According to r2SCAN+rVV10, Cmcm HfTe5(010) on P63/mmc YSF(0001) (remark: this method failed a lab check: work of separation) has a work of separation of 0.31 J/m². At the r2SCAN+U level, orthorhombic VMnCuO4 in Cmcm, No. 63 shows an elastic constant (C44) of 40.9 GPa, an elastic constant (C55) of 38.1 GPa and an elastic constant (C66) of 30.4 GPa. According to hybrid DFT (HSE06), a neutral Hf-site vacancy (V_Hf) (site 2 of 2) in hexagonal InZnHf4N2 in P-6m2, No. 187 (supercell size: 32 atoms, reference: pure elements) (remark: doubtful: it includes the strain energy of another functional's geometry) has a defect formation energy of 3.42 eV. At the DFT (r2SCAN) level, Pb2HgSnTe3Se in Pm shows a mean distance from Te to its 6 nearest neighbours of 3.229 Å and a mean distance from Se to its 6 nearest neighbours of 3.306 Å. According to HSE06+SOC, hexagonal CdSe in P6_3mc, No. 186 has a undoped conductivity over relaxation time (a, 900 K) of 0.00071 ×10¹⁸ per Ω m s and a undoped conductivity over relaxation time (c, 900 K) of 0.00074 ×10¹⁸ per Ω m s. According to r2SCAN+rVV10, monoclinic CdBiO2Cl in P2_1/m, No. 11 has an energy above hull of 0.0 meV/atom, a cohesive energy of 3.61 eV/atom, a density of 6.97 g/cm³ and a formation energy with spin-orbit coupling of -1.353 eV/atom. According to DFT (r2SCAN), tetragonal LaBaGe in P4/nmm, No. 129 has an electrons per atom (filled shells, Ge 4s) of 1.5, a band centre from the Fermi level (filled shells, Ge 4s) of -7.55 eV, an electrons per atom (filled shells, Ge 4p) of 3.6 and a band centre from the Fermi level (filled shells, Ge 4p) of -1.39 eV. At the DFT (r2SCAN) level, Mg3HfCo8 in R3m shows a nearest neighbours (Co–Co) of 2.40 Å, a nearest neighbours (Mg–Co) of 2.79 Å and a nearest neighbours (Hf–Co) of 2.83 Å. At the r2SCAN+U level, monoclinic Ru3Cu2O8 in C2/m, No. 12 shows an electrons per atom (filled shells, Cu 3d) of 9.3, a band centre from the valence band top (filled shells, Cu 3d) of -3.92 eV, an electrons per atom (filled shells, Ru 4d) of 5.9, a band centre from the valence band top (filled shells, Ru 4d) of -3.88 eV, an electrons per atom (filled shells, O 2p) of 4.9 and a band centre from the valence band top (filled shells, O 2p) of -4.81 eV. At the r2SCAN+rVV10 with HSE06 band edges level, Mn incorporated on the Mg sublattice (Mn_Mg) in monoclinic MgN2H6Cl2 in C2/m, No. 12 (remark: The perfect crystal gains by a distortion that a defect or a carrier set off in another calculation, so it is probably unstable at 0 K, and these numbers are for the undistorted form) shows a zero phonon line (electron capture at charge +1) of 4.46 eV, a relaxation energy (electron capture at charge +1) of 1.10 eV, a mean phonon energy (electron capture at charge +1) of 58 meV, a lower bound on the Huang Rhys factor (electron capture at charge +1) of 19.0, a classical barrier to nonradiative capture (electron capture at charge +1) of 2.57 eV and an emission peak if radiative (electron capture at charge +1) of 3.36 eV. According to DFT (r2SCAN), orthorhombic CuSr in Pnma, No. 62 has a width of hyperbolic range of 0.00 eV and a mean interband ε2 from 800 to 2500 nm of 34. At the r2SCAN+rVV10 level, monoclinic ZrCe2K3Se6 in C2/m, No. 12 shows an electron density of states mass of 1.5 m_e, an effective density of conduction states at 300 K of 4.5e+19 per cm³, a distance to the next conduction band of its spin of 0.11 eV, a hole mass of 5.2 m_e, a hole density of states mass of 9.5 m_e and an effective density of valence states at 300 K of 7.4e+20 per cm³. According to PET-OMat-S (machine-learned potential), hexagonal AlPt2 in P6_3/mmc, No. 194 (remark: without LO-TO splitting) has a top optical phonon of 311 cm⁻¹. According to DFT (r2SCAN), orthorhombic GaCrTa in Imma, No. 74 (remark: The state that began with all its spins parallel has moments of quite other sizes, and lies 153 meV per spin above this order in r2SCAN, which is far less than in the model. So its spins don't follow the model, and none of these values can be relied on) has a mean spins with what they induce (Cr) of 2.08 μB. According to DFT (r2SCAN), Sr4CaYCu4Ga2O14 in C2 has an elastic constant (C44) of 64.6 GPa, an elastic constant (C55) of 58.2 GPa, an elastic constant (C66) of 55.0 GPa, an elastic constant (C15) of -2.3 GPa, an elastic constant (C25) of -2.3 GPa and an elastic constant (C35) of -6.7 GPa. According to hybrid DFT (HSE06), I incorporated on the S sublattice (I_S) (8-fold site) in tetragonal CeS2 in P4/nmm, No. 129 (sublattice concentration 1/16) (remark: doubtful: the cells may be in different spin or electronic states, so their differences needn't come from the stated change) has a net spin moment of the cell of 7.657 μB. At the DFT (r2SCAN) level, the (001) monoclinic Ti2CoS4 surface in C2/m, No. 12 (S-terminated, with Ti beneath) shows a moment within spheres of topmost atoms (Co) of 1.79 μB. According to MACE-MPA-0 (machine-learned potential), tetragonal Rh2LaSi2C in I4/mmm, No. 139 has an elastic constant C44 of 52.25 GPa, a Poisson's ratio (Hill average) of 0.321, a longitudinal speed of sound in a polycrystal of 5.780 km/s, a transverse speed of sound in a polycrystal of 2.965 km/s and an elastic Debye temperature of 388.9 K. According to SevenNet-l3i5 (machine-learned potential), orthorhombic Ga2PbAgBa in Imm2, No. 44 has a bulk modulus of 44 GPa. According to evGW@r2SCAN, rhombohedral Al5N2P3 in R3m, No. 160 has a calculated smallest direct gap of 1.174 eV. At the hybrid DFT (HSE06) level, Te incorporated on the Bi sublattice (Te_Bi) in half-Heusler BiCoZr (remark: further charges may be stable) shows a transition level above valence band (+1/0) of 1.29 eV and a transition level below conduction band (+1/0) of 0.03 eV. According to HSE06+SOC, electrons in beta-Na2S2 in P63/mmc has a Seebeck coefficient at 600 K (doping 1e+18 per cm³) of -510 μV/K, a Seebeck coefficient at 600 K (doping 1e+19 per cm³) of -314 μV/K and a Seebeck coefficient at 600 K (doping 1e+20 per cm³) of -138 μV/K. According to r2SCAN with HSE06 band edges, Zn incorporated on the In sublattice (Zn_In) in CrVO4-type InPO4 (remark: further charges may be stable) has a zero phonon line (electron capture at charge 0) of 2.97 eV, a relaxation energy (electron capture at charge 0) of 1.43 eV, a mean phonon energy (electron capture at charge 0) of 87 meV, a lower bound on the Huang Rhys factor (electron capture at charge 0) of 16.5, a classical barrier to nonradiative capture (electron capture at charge 0) of 0.41 eV and an emission peak if radiative (electron capture at charge 0) of 1.54 eV. According to DFT (r2SCAN), orthorhombic Al5Pt3Ba in Cmcm, No. 63 has an electrons per atom (filled shells, Ba 5p) of 6.0, a band centre from the Fermi level (filled shells, Ba 5p) of -13.34 eV, an electrons per atom (filled shells, Pt 5d) of 9.1, a band centre from the Fermi level (filled shells, Pt 5d) of -4.02 eV, an electrons per atom (filled shells, Al 3p) of 2.2 and a band centre from the Fermi level (filled shells, Al 3p) of -3.80 eV. According to DFT (r2SCAN), tetragonal CuPtPdNi in P4mm, No. 99 has a site moments (Ni) of 1.07 μB, a site moments (Pd) of 0.25 μB, a site moments (Pt) of 0.28 μB and a site moments (Cu) of 0.04 μB. According to r2SCAN+rVV10 shifted to the HSE06 gap, monoclinic C13H12O3 in P2_1, No. 4 has an onset of direct absorption at 1 per μm of 3.83 eV, a calculated onset above band gap of 0.07 eV, an onset of direct absorption at 10 per μm of 3.88 eV, a direct absorption at 589 nm of 0.00 per μm and an efficiency of an ideal solar cell 0.5 μm thick by direct absorption of 0.2 %. At the DFT (r2SCAN) level, triclinic Bi2Na4O5 in P-1, No. 2 shows an energy above hull of 12 meV/atom, a cohesive energy of 3.62 eV/atom, a density of 5.70 g/cm³ and a formation energy with spin-orbit coupling of -1.459 eV/atom. According to r2SCAN shifted to the HSE06 gap, orthorhombic In5S5Br in Pmn2_1, No. 31 has a refractive index at 589 nm (along a) of 2.90, a refractive index at 589 nm (along b) of 3.07 and a refractive index at 589 nm (along c) of 2.95. At the DFT (r2SCAN) level, rhombohedral WPrN3 in R3c, No. 161 shows an electron mass (in the ab plane) of 1.2 m_e and an electron mass (along c) of 0.86 m_e. According to DFT (r2SCAN), Sr2RhF8 in C2/m has a nearest neighbours (Rh–F) of 1.88 Å and a nearest neighbours (Sr–F) of 2.39 Å. At the r2SCAN with HSE06's shift level, amorphous Ge–As–Se (14 at.% Ge, 12 at.% As and 74 at.% Se) (remark: a learned potential made the glass) shows a refractive index at 1550 nm of 2.503. According to r2SCAN+rVV10 with HSE06 band edges, Br on S's site in P2N6H10S in P21/c (in equilibrium with the phases into which the crystal would decompose) has a formation energy with Fermi level in mid gap of 1.86 eV.